{"formula": "rock-salt NaCl", "sg": "Fm-3m", "case": "on the r2SCAN structure", "xc": "LC-ωPBE", "theoretical E_g [eV]": 12.00, "expt.": "band gap = 8.8 eV (cubic)"}
{"formula": "LaGa2Al4(100)", "sg": "Cmmm", "case": "10.6 Å thin film", "xc": "r2SCAN+SOC", "electron work function [eV]": 3.99}
{"formula": "Cs2MnSiSe4", "sg": "Fddd", "xc": "r2SCAN+rVV10", "m_e* along a [m_0]": 1.2, "m_e*[010] [m_0]": 1.6, "m_e*[001] [m_0]": 3.5}
{"formula": "Fe15Ni", "sg": "Pm-3m", "case": "Co_Fe center (site 4 of 4), substitution level 1/30", "xc": "OFR2", "remark": "doubtful: it includes the strain energy of another functional's geometry", "substitutional energy [eV]": -0.27}
{"formula": "InSiTe3", "sg": "C2/m", "case": "absolute temperature 300 K", "xc": "r2SCAN+rVV10", "median v_g (heat carriers, highest-κ direction) [km/s]": 1.8, "median lifetime of heat-carrying phonons along the direction of highest thermal conductivity [ps]": 19}
{"formula": "La2FeZn2Ge4", "sg": "I4/mmm", "xc": "r2SCAN", "volume [Å3/atom]": 19.9}
{"formula": "SrPbCu4O4", "sg": "I-4m2", "xc": "r2SCAN", "hole effective mass (harmonic mean over directions) [m_0]": 0.891, "Γ-point frequency of the computational cell's topmost phonon branch [cm⁻¹]": 606.4}
{"formula": "YScAsTe", "sg": "R3m", "xc": "PET-OMat-S (machine-learned potential)", "lowest zone-center optical phonon frequency (negative if imaginary) [cm⁻¹]": 111.1}
{"formula": "Li2CaTa2O7", "sg": "I4/mmm", "xc": "r2SCAN", "pressure coefficient of the band gap dE_g/dP [meV/GPa]": 5.1, "theoretical derivative of the band gap with respect to ln V [eV]": -0.51, "theoretical derivative of the smallest direct gap with respect to ln V [eV]": 0.45, "bulk modulus [GPa]": 100}
{"formula": "ordered RuSb0.5As1.5", "sg": "Pm", "xc": "HSE06 + spin-orbit coupling", "intrinsic thermopower at 300 K [μV K⁻¹]": 489, "intrinsic thermopower at 600 K [μV K⁻¹]": 240, "intrinsic thermopower at 900 K [μV K⁻¹]": 143}
{"formula": "Cs2K2HgSb2", "sg": "R-3m", "xc": "r2SCAN+rVV10", "energy above the hull (EAH) [meV atom⁻¹]": 17, "crystal binding energy relative to isolated atoms [eV/atom]": 1.94, "mass per unit volume [g/cm³]": 3.83, "heat of formation with spin-orbit effects included [eV/atom]": -0.564}
{"formula": "LiFe3Pd4Al8", "sg": "Pm-3m", "case": "double counting: fixed, bands: pbesol, kelvin: 600", "xc": "PBEsol+DMFT at 600 K with a fixed double counting", "spectral weight on magnetic ions normalised to the total at the poorer edge of the DMFT energy gap, assigned 0 if there is no gap or a broad band sets it [%]": 0.00}